Calculations on PbBAsO5 in P31 (element: Pb) with r2SCAN, harmonic, at constant volume yield a CV(298 K) from r2SCAN harmonic phonons of 134.4 J/(mol K).

Calculations on Ni3Pt4In in Pmmm with PBEsol+DMFT yield a Sommerfeld coefficient of 58.608 mJ/(mol K²).

Calculations on MnNp2N3 in Immm with r2SCAN meta-GGA yield a distance to the convex hull of 0.0 meV/atom, a cohesive energy per atom of 5.79 eV/atom, a density of states at the Fermi level of 0.30 per eV per atom, a Sommerfeld parameter γ from the bare DOS at EF of 4.20 mJ/(mol K²), a crystallographic density Dx of 12.08 g/cm3 and a ΔEf with SOC of -1.397 eV/atom.

Calculations on Ca2Co3As4 in P-4m2 with r2SCAN meta-GGA yield a distance to the convex hull of 56 meV/atom, a cohesive energy per atom of 3.92 eV/atom, a density of states at the Fermi level of 0.49 per eV per atom, a Sommerfeld parameter γ from the bare DOS at EF of 10.44 mJ/(mol K²) and a crystallographic density Dx of 5.88 g/cm3.

Calculations on Mg2LaAg in F-43m with GGA-PBEsol yield a lowest zone-center optical phonon frequency (negative if imaginary) of 91.36 cm^-1, a mean coefficient of linear thermal expansion at T = 300 K of 18.75 ppm/K, a mean Gruneisen parameter ⟨γ⟩ (300 K) of 1.685, a Cp(300 K) of 99.72 J/(mol K) and a standard entropy at 298.15 K of 160.08 J/(mol K).

With r2SCAN meta-GGA, we obtain for V2CrMn in P4/mmm a distance to the convex hull of 6 meV/atom, a cohesive energy per atom of 4.13 eV/atom, a density of states at the Fermi level of 0.54 per eV per atom, a Sommerfeld parameter γ from the bare DOS at EF of 5.12 mJ/(mol K²) and a crystallographic density Dx of 6.82 g/cm3.

Calculations on Hf2MoN in Immm with PBEsol+DMFT yield a Sommerfeld coefficient of 6.496 mJ/(mol K²).

Calculations on AlCr4Te8 in F-43m with r2SCAN+rVV10 yield a distance to the convex hull of 15 meV/atom, a cohesive energy per atom of 3.42 eV/atom, a density of states at the Fermi level of 0.39 per eV per atom, a Sommerfeld parameter γ from the bare DOS at EF of 11.8 mJ/(mol K²), a crystallographic density Dx of 5.88 g/cm3 and a ΔEf with SOC of -0.440 eV/atom.

With r2SCAN meta-GGA, we obtain for CaRu4P12 in Im-3 a distance to the convex hull of 29 meV/atom, a cohesive energy per atom of 4.67 eV/atom, a density of states at the Fermi level of 0.20 per eV per atom, a Sommerfeld parameter γ from the bare DOS at EF of 8.2 mJ/(mol K²) and a crystallographic density Dx of 5.18 g/cm3.

With r2SCAN meta-GGA, we obtain for TaNb5Ru2 in I4/mmm a distance to the convex hull of 28 meV/atom, a cohesive energy per atom of 6.82 eV/atom, a density of states at the Fermi level of 0.46 per eV per atom, a Sommerfeld parameter γ from the bare DOS at EF of 8.72 mJ/(mol K²), a crystallographic density Dx of 10.52 g/cm3 and a ΔEf with SOC of -0.237 eV/atom.

Calculations on ZnCrSnS4 in Imma with r2SCAN meta-GGA yield a distance to the convex hull of 99 meV/atom, a cohesive energy per atom of 3.61 eV/atom, a density of states at the Fermi level of 0.40 per eV per atom, a Sommerfeld parameter γ from the bare DOS at EF of 6.58 mJ/(mol K²), a crystallographic density Dx of 4.33 g/cm3 and a ΔEf with SOC of -0.749 eV/atom.

With r2SCAN+rVV10, we obtain for MnFeSe4 in P2/m a distance to the convex hull of 58 meV/atom, a cohesive energy per atom of 3.65 eV/atom, a density of states at the Fermi level of 0.31 per eV per atom, a Sommerfeld parameter γ from the bare DOS at EF of 4.38 mJ/(mol K²) and a crystallographic density Dx of 5.87 g/cm3.